First-principles data

crystal & space group & functional & result \\
\hline
monoclinic Au$_6$Ga$_2$Ge & C2/m & r2SCAN meta-GGA & convex hull distance ΔE$_{hull}$ 90 meV per atom; cohesive energy E$_c$ 3.36 eV atom⁻¹; DOS at the Fermi level 0.30 per eV per atom; γ$_{band}$ 6.48 mJ/(mol K²); density 14.09 g/cc; ΔE$_f$ with SOC -0.013 eV atom⁻¹ \\
monoclinic Cr$_2$CoP$_3$ & Pm & r2SCAN meta-GGA & convex hull distance ΔE$_{hull}$ 48 meV per atom; cohesive energy E$_c$ 4.15 eV atom⁻¹; DOS at the Fermi level 0.44 per eV per atom; γ$_{band}$ 6.18 mJ/(mol K²); density 5.72 g/cc \\
Rh2VGa & Pmmn & r2SCAN meta-GGA & convex hull distance ΔE$_{hull}$ 52 meV per atom; cohesive energy E$_c$ 5.17 eV atom⁻¹; DOS at the Fermi level 0.51 per eV per atom; γ$_{band}$ 4.80 mJ/(mol K²); density 10.01 g/cc \\
tetragonal Sr$_2$CaPd$_2$ & P4/mbm & r2SCAN meta-GGA & convex hull distance ΔE$_{hull}$ 39 meV per atom; cohesive energy E$_c$ 3.30 eV atom⁻¹; DOS at the Fermi level 0.25 per eV per atom; γ$_{band}$ 2.90 mJ/(mol K²); density 4.99 g/cc \\
cubic Ca$_6$In$_2$ON & Fm$\bar{3}$m & r2SCAN meta-GGA & convex hull distance ΔE$_{hull}$ 26 meV per atom; cohesive energy E$_c$ 3.68 eV atom⁻¹; DOS at the Fermi level 0.61 per eV per atom; γ$_{band}$ 14.3 mJ/(mol K²); density 3.54 g/cc \\
LaMg4Pd2 & P42/mnm & r2SCAN meta-GGA & convex hull distance ΔE$_{hull}$ 7 meV per atom; cohesive energy E$_c$ 3.24 eV atom⁻¹; DOS at the Fermi level 0.50 per eV per atom; γ$_{band}$ 8.26 mJ/(mol K²); density 4.99 g/cc \\
rhombohedral V$_6$Au & R$\bar{3}$ & r2SCAN meta-GGA & convex hull distance ΔE$_{hull}$ 17 meV per atom; cohesive energy E$_c$ 4.56 eV atom⁻¹; DOS at the Fermi level 0.84 per eV per atom; γ$_{band}$ 13.86 mJ/(mol K²); density 8.64 g/cc; ΔE$_f$ with SOC -0.079 eV atom⁻¹ \\
orthorhombic SbSe & Imm2 & r²SCAN+rVV10 & convex hull distance ΔE$_{hull}$ 93 meV per atom; cohesive energy E$_c$ 2.90 eV atom⁻¹; DOS at the Fermi level 0.03 per eV per atom; γ$_{band}$ 0.16 mJ/(mol K²); density 5.67 g/cc; ΔE$_f$ with SOC -0.145 eV atom⁻¹ \\
CaNi2GeSi & I4mm & r2SCAN meta-GGA & convex hull distance ΔE$_{hull}$ 14 meV per atom; cohesive energy E$_c$ 4.59 eV atom⁻¹; DOS at the Fermi level 0.56 per eV per atom; γ$_{band}$ 6.65 mJ/(mol K²); density 5.45 g/cc \\
hexagonal Zr$_2$FeCo$_3$ & P6$_3$/mmc & r2SCAN meta-GGA & convex hull distance ΔE$_{hull}$ 64 meV per atom; cohesive energy E$_c$ 5.26 eV atom⁻¹; DOS at the Fermi level 0.75 per eV per atom; γ$_{band}$ 10.62 mJ/(mol K²); density 8.08 g/cc \\
tetragonal BaSr$_3$Mg$_4$ & P4/mmm & r2SCAN meta-GGA & convex hull distance ΔE$_{hull}$ 41 meV per atom; cohesive energy E$_c$ 1.83 eV atom⁻¹; DOS at the Fermi level 0.85 per eV per atom; γ$_{band}$ 16.00 mJ/(mol K²); density 2.71 g/cc \\
tetragonal Ta$_2$CoB$_2$ & P4/mbm & r2SCAN meta-GGA & convex hull distance ΔE$_{hull}$ 18 meV per atom; cohesive energy E$_c$ 7.31 eV atom⁻¹; DOS at the Fermi level 0.31 per eV per atom; γ$_{band}$ 3.70 mJ/(mol K²); density 13.16 g/cc; ΔE$_f$ with SOC -0.706 eV atom⁻¹ \\
Ca2PtGe3 & P6/mmm & r2SCAN meta-GGA & convex hull distance ΔE$_{hull}$ 0.0 meV per atom; cohesive energy E$_c$ 4.40 eV atom⁻¹; DOS at the Fermi level 0.23 per eV per atom; γ$_{band}$ 3.30 mJ/(mol K²); density 6.25 g/cc; ΔE$_f$ with SOC -0.807 eV atom⁻¹ \\
monoclinic ZnPdGaO$_4$ & C2/m & r2SCAN meta-GGA & convex hull distance ΔE$_{hull}$ 84 meV per atom; cohesive energy E$_c$ 4.18 eV atom⁻¹; DOS at the Fermi level 0.03 per eV per atom; γ$_{band}$ 0.56 mJ/(mol K²); density 6.60 g/cc \\
orthorhombic Mn$_2$TiS$_4$ & Imma & r2SCAN meta-GGA & convex hull distance ΔE$_{hull}$ 37 meV per atom; cohesive energy E$_c$ 4.52 eV atom⁻¹; DOS at the Fermi level 0.19 per eV per atom; γ$_{band}$ 3.15 mJ/(mol K²); density 3.50 g/cc \\
tetragonal Ca$_2$PtCu$_3$Al$_4$ & P$\bar{4}$m2 & r2SCAN meta-GGA & convex hull distance ΔE$_{hull}$ 87 meV per atom; cohesive energy E$_c$ 4.06 eV atom⁻¹; DOS at the Fermi level 0.44 per eV per atom; γ$_{band}$ 10.4 mJ/(mol K²); density 5.30 g/cc; ΔE$_f$ with SOC -0.468 eV atom⁻¹ \\